First-principles data

Compound  Symmetry  Method  Remark  Result
Sc6RuTe2  P-62m  DFT-r2SCAN  -  cell volume (9 atoms) 199.7 Å³
Ta6PtSn  Pm-3  DFT-PBEsol  -  cell volume (Z = 1) 140.5 Å³; volume per atom 17.56 Å³
RbCu4PoS2  R-3m  DFT-r2SCAN  -  cell volume (hexagonal axes, 24 atoms) 491.0 Å³
double perovskite Ba2CaMoO6  -  DFT-r2SCAN  -  cell volume 593.2 Å³; number of atoms in the cell 40
SmZrF7  P2_1  DFT-r2SCAN  -  cell volume (18 atoms) 291.1 Å³; volume per atom 16.17 Å³
Y2Mn3RuSi4  P-4m2  DFT-HSE06  doubtful  cell volume (10 atoms) 171.5 Å³
CuNiAl  P3m1  MS-B86bl  -  cell volume 74.45 Å³; number of atoms in the cell 6; volume per atom 12.41 Å³
Pb3SSeTe  Imm2  revPBE  -  cell volume 382.8 Å³; number of formula units Z 2
ZrW3Si4  Pmm2  PET-OMat-S (machine-learned potential)  doubtful: it relaxed to a cell whose proportions differ from the given one's by over 8%  cell volume (Z = 1) 127.5 Å³
Ge2Ga2O5  P-3m1  rVV10  -  cell volume 109.8 Å³; number of formula units Z 1
Ag2AlBO4  Pc  DFT-r2SCAN  -  cell volume (16 atoms) 175.0 Å³
NbVMoAl  Ama2  DFT-PBEsol  -  cell volume 242.3 Å³; number of atoms in the cell 16
elpasolite Cs2KGaF6  -  TM  -  cell volume (Z = 4) 712.1 Å³
LiHgI3  Cmc21  r2SCAN+rVV10  -  cell volume 694.2 Å³; number of atoms in the cell 20
LiCdInSe3  Cm  r2SCAN+rVV10  -  cell volume (Z = 2) 319.2 Å³
Sc2HfInC  P4/mmm  PET-OMat-S (machine-learned potential)  -  cell volume (5 atoms) 93.13 Å³; volume per atom 18.63 Å³
BaAg2GeS4  I-42m  r2SCAN+rVV10  -  cell volume 371.8 Å³; number of formula units Z 2; volume per atom 23.24 Å³
SrPbHf2O6  Pmm2  MACE-MPA-0 (machine-learned potential)  -  cell volume (10 atoms) 144.2 Å³; volume per atom 14.42 Å³
Co3NiMn4  Im-3m  DFT (LDA)  -  cell volume 173.0 Å³; number of formula units Z 2
Ca2Pt7GaSi3  I-4m2  DFT-r2SCAN  -  cell volume 445.9 Å³; number of formula units Z 2
magnesite (magnesium carbonate)  -  optB88-vdW  -  cell volume (hexagonal axes, 30 atoms) 287.2 Å³; volume per atom 9.575 Å³
LaIr2Sn2  I4/mmm  DFT-r2SCAN  -  cell volume 220.9 Å³; number of atoms in the cell 10
Rb(H2SeO3)(HSeO3)  P2_12_12_1  HSE06+D3  -  cell volume (Z = 4) 646.6 Å³
Ca6HfO8  Fm-3m  DFT (LDA)  -  cell volume (Z = 4) 826.0 Å³
Pd3Si2  P-6m2  DFT-PBEsol  -  cell volume 75.81 Å³; number of atoms in the cell 5
HgCd3S3Se  P3m1  DFT-PBEsol  -  cell volume 206.6 Å³; number of formula units Z 1; volume per atom 25.83 Å³
Rb2Au3SiAs  R3m  r2SCAN+rVV10  -  cell volume (hexagonal axes, 21 atoms) 582.5 Å³
NbMo7N8  P3m1  DFT-PBE  -  cell volume 163.5 Å³; number of atoms in the cell 16
ZrGeSiO6  P2  rigid-ion Morse (force field)  -  cell volume 170.7 Å³; number of formula units Z 1
Y2Co3Al  R-3m  DFT-HSE06  -  cell volume (hexagonal axes, Z = 3) 281.3 Å³
hexagonal-diamond germanium  P6_3/mmc  DFT-r2SCAN  -  cell volume (4 atoms) 91.35 Å³
Ho5Mg3P5S2  P3m1  DFT-r2SCAN  -  cell volume (15 atoms) 323.7 Å³; volume per atom 21.58 Å³